Calculated properties

Formula	Space group	System	Functional	Remark	Result
amorphous WO3	-	interstitial Ag, mean over sites	DFT (r2SCAN)	the same calculation in HSE06 failed its lab check; a learned potential made the glass	charge-state transition level (2+/+) referenced to the VBM 0.56 eV; charge-state transition level (+/0) referenced to the VBM 2.53 eV; acceptor ionization energy (0/−) 2.73 eV
a-O<sub>60</sub>Sr<sub>20</sub>Ti<sub>20</sub>	-	N interstitial, ⟨…⟩ over sites	hybrid DFT (HSE06)	this method failed its lab check; a learned potential made the glass	charge-state transition level (0/3−) referenced to the VBM 3.14 eV; charge-state transition level (0/3−) under the CBM 1.67 eV; charge-state transition level (+/3−) referenced to the VBM 2.96 eV; charge-state transition level (+/3−) under the CBM 1.85 eV
Zn<sub>2</sub>GaPN<sub>4</sub>	I-4, #82	substitutional Eu impurity at the Zn site, 2c site (0, 0.5, 0.25)	r²SCAN with HSE06 band edges	-	charge-state transition level (+/0) referenced to the VBM 1.88 eV; donor ionization energy (+/0) 2.00 eV
Sb4Se3S3	Pmc21	S vacancy, site 2b at 0.5 0.45 0.27	DD-RSH-CAM	further charges may be stable	charge-state transition level (2+/0) referenced to the VBM 1.06 eV; charge-state transition level (2+/0) under the CBM 0.38 eV
Tb3CuSnS7	P63	S vacancy, site 6c at 0.08 0.56 0.26	hybrid DFT (HSE06)	further charges may be stable; 4f levels left out	charge-state transition level (2+/0) referenced to the VBM 0.86 eV; charge-state transition level (2+/0) under the CBM 1.70 eV
BaCu<sub>6</sub>Ge<sub>2</sub>S<sub>8</sub>	Pbcm, #57	substitutional Al impurity at the Ge site, 4d site at (0.46, 0.96, 0.25)	r²SCAN with HSE06 band edges	-	acceptor ionization energy (0/−) 0.09 eV; charge-state transition level (0/−) under the CBM 2.00 eV
La3MgAlS7	P63	Ca on La's site	hybrid DFT (HSE06)	-	charge-state transition level (+/−) referenced to the VBM 0.43 eV; charge-state transition level (+/−) under the CBM 2.94 eV
C<sub>4</sub>H<sub>6</sub>N<sub>8</sub>S<sub>2</sub>	P2<sub>1</sub>/c, #14	N-site vacancy	DD-RSH-CAM	further charges may be stable	charge-state transition level (+/0) referenced to the VBM 0.20 eV; donor ionization energy (+/0) 6.18 eV; acceptor ionization energy (0/−) 5.12 eV; charge-state transition level (0/−) under the CBM 1.26 eV
CuGa<sub>3</sub>As<sub>2</sub>Te<sub>2</sub>	P-4m2, #115	Cu-site vacancy	r²SCAN+rVV10 with HSE06 band edges	-	acceptor ionization energy (0/−) 0.04 eV; charge-state transition level (0/−) under the CBM 0.90 eV
YSc<sub>3</sub>Se<sub>6</sub>	P2<sub>1</sub>/m, #11	substitutional F impurity at the Se site, Wyck. 2e, frac. coords [0.45, 0.25, 0.11]	hybrid DFT (HSE06)	-	charge-state transition level (+/0) referenced to the VBM 1.14 eV; donor ionization energy (+/0) 0.03 eV
AgAlSeS	Cc	Sr on Ag's site	hybrid DFT (HSE06)	-	charge-state transition level (+/0) referenced to the VBM 2.64 eV; donor ionization energy (+/0) 0.04 eV
theta-Al<sub>2</sub>O<sub>3</sub>	-	H interstitial	r²SCAN with HSE06 band edges	-	charge-state transition level (+/−) referenced to the VBM 4.34 eV; charge-state transition level (+/−) under the CBM 2.22 eV